Simulation summary

With r2SCAN with HSE06's shift, we obtain for a-As18Ge27Se55 (remark: a learned potential made the glass; this method failed a lab check: Tauc gap, between like materials) a calculated optical band gap (Tauc) of 1.491 eV.

With r2SCAN with HSE06's shift, we obtain for amorphous Hf51Mg26Lu23 oxide (remark: a learned potential made the glass) a calculated optical band gap (Tauc) of 5.558 eV and a n(633 nm) of 1.981.

With r2SCAN with HSE06's shift, we obtain for a-Al2O3-SiO2-Lu2O3-BaO (29.7 mol% SiO2, 14.1 mol% BaO and 11.7 mol% Lu2O3, balance Al2O3) (remark: a learned potential made the glass) a calculated optical band gap (Tauc) of 5.837 eV and a n(633 nm) of 1.674.

Calculations on a-SnO2-SiO2-WO3 (30 mol% SiO2 and 18 mol% WO3, balance SnO2) with r2SCAN with HSE06's shift (remark: a learned potential made the glass) yield a calculated optical band gap (Tauc) of 3.78 eV and a n(633 nm) of 1.840.

Calculations on a-Si0.38Al0.37Zr0.25OxNy (N/(N+O) = 0.5) with r2SCAN with HSE06's shift (remark: a learned potential made the glass) yield a calculated optical band gap (Tauc) of 3.70 eV and a n(633 nm) of 2.042.

With r2SCAN with HSE06's shift, we obtain for a-Ge49Sb14Se37 (remark: a learned potential made the glass; this method failed a lab check: Tauc gap, between like materials) a calculated optical band gap (Tauc) of 0.588 eV.

Calculations on a-Si0.81Al0.19OxNy (N/(N+O) = 0.5) with r2SCAN with HSE06's shift (remark: a learned potential made the glass) yield a calculated optical band gap (Tauc) of 5.270 eV and a n(633 nm) of 1.775.

With r2SCAN with HSE06's shift, we obtain for a-Ge21S25Se8Te46 (remark: a learned potential made the glass; this method failed a lab check: Tauc gap, between like materials) a calculated optical band gap (Tauc) of 0.922 eV.

Calculations on amorphous Y2O3/B2O3-doped SiO2 (12.7 mol% Y2O3 and 2.9 mol% B2O3) with r2SCAN with HSE06's shift (remark: a learned potential made the glass) yield a calculated optical band gap (Tauc) of 6.640 eV and a n(633 nm) of 1.578.

With r2SCAN with HSE06's shift, we obtain for amorphous Hf50Si24Ba15Ti11 oxide (remark: a learned potential made the glass) a calculated optical band gap (Tauc) of 4.46 eV and a n(633 nm) of 1.892.

With r2SCAN with HSE06's shift, we obtain for a-Ta0.78Bi0.22O2.28 (remark: a learned potential made the glass) a calculated optical band gap (Tauc) of 4.339 eV and a n(633 nm) of 2.168.

With r2SCAN with HSE06's shift, we obtain for a-Si0.91Al0.09OxNy (N/(N+O) = 0.84) (remark: a learned potential made the glass) a calculated optical band gap (Tauc) of 4.521 eV and a n(633 nm) of 1.966.

Calculations on a-Ge43Se24Te33 with r2SCAN with HSE06's shift (remark: a learned potential made the glass; this method failed a lab check: Tauc gap, between like materials) yield a calculated optical band gap (Tauc) of 0.508 eV.

With r2SCAN with HSE06's shift, we obtain for a-La2O3-SiO2-HfO2-ZrO2 (24.3 mol% SiO2, 20 mol% HfO2 and 12.9 mol% ZrO2, balance La2O3) (remark: a learned potential made the glass) a calculated optical band gap (Tauc) of 5.52 eV and a n(633 nm) of 1.998.

With r2SCAN with HSE06's shift, we obtain for a-Ge33In11Te56 (remark: a learned potential made the glass; this method failed a lab check: Tauc gap, between like materials) a calculated optical band gap (Tauc) of 0.400 eV.

With r2SCAN with HSE06's shift, we obtain for amorphous Hf58Mg42 oxide (remark: a learned potential made the glass) a calculated optical band gap (Tauc) of 5.715 eV and a n(633 nm) of 1.945.